Calculated properties

Task: estimate the HSE03 result for tetragonal Ru8 V1 (I4/mmm, #139).
Answer: calculated energy gap 0.00 eV

Task: estimate the r2SCAN result for hexagonal Mo1 Ni1 P1 (P-62m, #189).
Answer: width of the photon-energy interval showing hyperbolic behaviour 0.00 eV, CIELAB chroma C*$_{ab}$ 1, CIELAB L* 75.6, a* (redness/greenness) 0.00, b* value 1 and smallest eigenvalue of the plasma frequency tensor 2.61 eV

Q: What does r²SCAN+D3(BJ)-ATM+SOC give for trigonal Ge1 Se11 Ta6 (P31m, #157) (middle pair)?
A: The density of electronic states g(E) within roughly 0.4 eV on either side of the Fermi level is 0.640 states/eV per atom.

Task: estimate the r²SCAN+rVV10 result for triclinic Au1 N1 Ni1 O5 (P1, #1).
Answer: calculated energy gap 0.00 eV

Task: estimate the r2SCAN result for cubic Ga2 N1 V3 (P4$_1$32, #213).
Answer: average self-force constant of V 195 N/m, average self-force constant of Ga 182 N/m and average self-force constant of N 235 N/m

Q: What does r²SCAN with spin–orbit coupling give for Zr2NiP2 (P63/mmc) (remark: The undoped crystal's own electrons and holes change the coefficient by 10 μV/K or more up to 10²¹ per cm³ at 300 K, up to 10²¹ at 600 K and up to 10²¹ at 900 K, and the second set's often at heavier doping and lower temperature too. Those values, of which some even have their sign reversed, hang on the overlap, and on giving electrons and holes the same relaxation time. r2SCAN can close a real gap. HSE06 gives these bands no gap)?
A: The S$_{undoped}$(300 K) is -12 μV K⁻¹, the S$_{undoped}$(600 K) is -23 μV K⁻¹ and the S$_{undoped}$(900 K) is -29 μV K⁻¹.

Q: What does r2SCAN give for tetragonal Ca5 Rh2 Sb1 (I4/mcm, #140)?
A: The worst-axis resistivity scaling figure of merit ρ$_0$ × λ is 46.2 ×10⁻¹⁶ Ω m² and the degree of transport spin polarisation is -8 %.

Task: estimate the r2SCAN result for tetragonal Si3 Ti4 V1 (I4/mcm, #140).
Answer: color coordinate L* 75, a* value 0.00, b* -2 and chroma in the CIE L*a*b* colour space 2

Task: estimate the r2SCAN result for tetragonal Cu2 Hf1 Mn1 S4 (I-42m, #121).
Answer: average self-force constant of Cu 58 N/m, average self-force constant of Mn 106 N/m, average self-force constant of Hf 271 N/m and average self-force constant of S 149 N/m

Task: estimate the rev-vdW-DF2 result for a (0001) slab of rhombohedral H2 N3 Zr2 (R-3m, #166).
Answer: surface energy 0.22 J m-2

Task: estimate the r2SCAN result for a dilute Sr solute in CeZn3 (Pnma) (remark: it replaces Ce; with a chemical potential of -0.45 eV for the replaced atom).
Answer: impurity solution energy relative to its pure element 0.16 eV

Task: estimate the r²SCAN with HSE06 band edges result for N on O's site in Rb2Cd(SeO3)2 (R-3m) (in the growth that favours it most).
Answer: defect formation energy ΔH$_D$,q (q = +1, E$_F$ = E$_V$) 3.11 eV, defect formation energy ΔH$_D$,q (q = 0, E$_F$ = E$_V$) 4.09 eV and defect formation energy ΔH$_D$,q (q = -1, E$_F$ = E$_V$) 6.44 eV

Task: estimate the PBEsol result for tetragonal Ge4 Pb1 S3 Te2 (I4mm, #107).
Answer: volume per atom 24.2 Å3/atom

Q: What does r²SCAN and r²SCAN+rVV10 give for CdZnSe2 (I-42d)?
A: The max. EO coefficient r$_{ij}$ is 3.61 pm/V, the largest product of the cubed refractive index and the Pockels coefficient is 59.7 pm/V and the maximum n³r/ε with ε along the applied field is 6.14 pm/V.

Task: estimate the HSE06 result for rhombohedral Ba2 Ga1 Pt1 (R3m, #160).
Answer: lowest zone-center optical phonon frequency (negative if imaginary) 42.27 cm-1

Task: estimate the r²SCAN+D4 result for a neutral I-on-Te antisite (ITe) in vacancy-ordered double perovskite Rb$_2$TeI$_6$ (P4/mnc, #128) (36-atom cell).
Answer: M$_{tot}$ per cell 1 μB and maximum local spin moment 0.303 μB

Q: What does r2SCAN give for monoclinic Sc2 Zr1 (C2/m, #12)?
A: The electric field gradient V$_{zz}$ at Zr is 5.71 ×10²¹ V/m², the quadrupole asymmetry parameter for zirconium is 0.74, the abs(C$_Q$) for Zr is 24.3 MHz and the highest zero-field quadrupole resonance frequency of the Zr nuclei is 6.70 MHz.

Task: estimate the r²SCAN with HSE06 band edges result for Na vacancy in NaAlSiO4 (Pca21) (site 4a at 0.02 0.05 0, in the growth that favours it most) (remark: further charges may be stable).
Answer: defect formation energy ΔH$_D$,q (q = 0, E$_F$ = E$_V$) 1.96 eV and defect formation energy ΔH$_D$,q (q = -1, E$_F$ = E$_V$) 3.90 eV

Task: estimate the r2SCAN result for LaNi2Rh (R-3m).
Answer: total magnetic moment per atom 0.00 μB per atom

Task: estimate the r2SCAN result for orthorhombic O3 Rh1 Sr1 (Cmcm, #63).
Answer: imaginary dielectric function ε$_2$ (interband only) at 0.5 eV 6.6, imaginary dielectric function ε$_2$ (interband only) at 0.75 eV 2.5, imaginary dielectric function ε$_2$ (interband only) at 1 eV 1.9, imaginary dielectric function ε$_2$ (interband only) at 1.25 eV 1.4, imaginary dielectric function ε$_2$ (interband only) at 1.5 eV 1.1 and imaginary dielectric function ε$_2$ (interband only) at 2 eV 4.5

Task: estimate the PBEsol result for orthorhombic Al6 Nb1 Ti1 (Cmmm, #65).
Answer: E$_f$ -0.42 eV per atom

Q: What does r2SCAN give for TaV$_2$/4H-SiC(000-1)?
A: The interface energy E$_{int}$ is 0.59 J m-2.

Task: estimate the r2SCAN result for cubic Ca1 P12 Ru4 (Im-3, #204).
Answer: quadrupole asymmetry parameter for phosphorus 0.76

Q: What does r2SCAN give for rhombohedral Bi1 F6 Li1 (R-3, #148)?
A: The electron band mass is 1.40 m₀.